Calculated properties

high tridymite (SiO2) by r²SCAN => E_hull 24 meV per atom, cohesion energy 6.45 eV atom⁻¹, mass density 1.97 g/cm³ [measured: density 2.2 g/cm³ (high tridymite, high-temperature form); SiO2 (α-quartz, P3221): cohesive energy 1859 kJ/mol (298 K, enthalpy of atomisation from thermochemical data)]
N1 Ti1 V1 (P3m1) by PBEsol => θD from the mean sound velocity 701.2 K
C22H18Cr2HgO10 (P-1) by r²SCAN+SOC => magnitude of the valence-band spin splitting 0.00 meV, spin-splitting parameter α of the valence band 0.00 eV Å, SOC-induced conduction-band spin splitting 0.00 meV, CB spin-splitting coefficient α 0.00 eV Å
Rb2 Se6 U2 V1 (C2/m) by r²SCAN+rVV10 => mean Bader effective charge QB of Rb 0.81 e, mean Bader effective charge QB of U 1.93 e, mean Bader effective charge QB of V 1.30 e, mean Bader effective charge QB of Se -1.13 e
Ba1 Ca1 Cr2 O8 (P-3m1) by r²SCAN shifted to the HSE06 gap => direct-transition absorption onset at α = 1 × 10⁴ cm⁻¹ 4.24 eV, calculated E_onset − Eg 0.05 eV, direct-transition absorption onset at α = 10 × 10⁴ cm⁻¹ 4.38 eV, 589 nm absorption coefficient due to k-conserving transitions 0.00 per μm, ideal solar cell efficiency η (thickness L = 0.5 μm, direct absorption) 0.0 %
Ag2 Cs3 F9 (P-3m1) by r²SCAN => mean Bader effective charge QB of Cs 0.93 e, mean Bader effective charge QB of Ag 1.52 e, mean Bader effective charge QB of F -0.65 e
Ag1 Al1 Hf1 Ni1 (F-43m), fixed TiNiAgAl cell by WC => DOS near EF (about ±0.2 eV) 0.403 states/eV per atom, average Fermi velocity 3.064 10⁵ m/s, largest atomic spin magnetic moment 0.000 μ_B
Ga2 S1 Si1 (I-42d), V_Ga by r²SCAN with HSE06 band edges (remark: further charges may be stable) => no. of unpaired electrons for defect charge +1 0.00, no. of unpaired electrons for defect charge -1 0.00, no. of unpaired electrons for defect charge -2 1, no. of unpaired electrons for defect charge -3 0.00
B4 Cr1 Er1 (Pbam) by r²SCAN => ρλ along the worst axis 315 ×10⁻¹⁶ Ω m²
O9 P2 Te2 (Cc) by r²SCAN shifted to the HSE06 gap => direct-transition absorption onset at α = 1 × 10⁴ cm⁻¹ 5.17 eV, calculated E_onset − Eg 0.10 eV, direct-transition absorption onset at α = 10 × 10⁴ cm⁻¹ 5.35 eV, 589 nm absorption coefficient due to k-conserving transitions 0.00 per μm, ideal solar cell efficiency η (thickness L = 0.5 μm, direct absorption) 0.0 %
Au1 Ir1 Ti1 Zn1 (P4mm) by r²SCAN => K0 172 GPa
Au3 Cu7 (P-1), neutral Cu_Au (next to 2 Au and 10 Cu), cell size N_atoms = 30 by HSE12 => DOS near EF (about ±0.4 eV) 0.208 states/eV per atom